DFT results

Task: estimate the LAK result for magnesium pyrovanadate (space group C2/m).
Answer: calculated band gap 2.96 eV

Q: What does vdW-DF2 give for FeRh₂In (space group P4/mmm)?
A: The calculated band gap is 0.00 eV.

Q: What does HSE06 give for CaGaO(BO₃) (space group Ccc2)?
A: The calculated band gap is 5.83 eV.

Task: estimate the r2SCAN result for Al₂B (space group R-3m).
Answer: calculated band gap 0.00 eV